Simulation summary

DFT-r2SCAN predicts that CuNiSbS3 in P212121 (temperature: 600, carriers: electrons, doping: 19) has a ratio of the best axis's peak power factor with electrons at 600 K by AMSET to the worst axis's at that doping of 3.1, a peak figure of merit with electrons at 600 K for an assumed lattice of 0.66, an electrons' deformation potential of 1.6 eV and an electronic permittivity, as AMSET was given it of 19.6.